DFT results

According to r²SCAN, the cobalt platinum silicide Co2PtSi4 [R-3m] has a volume per atom of 13.3 Å3/atom.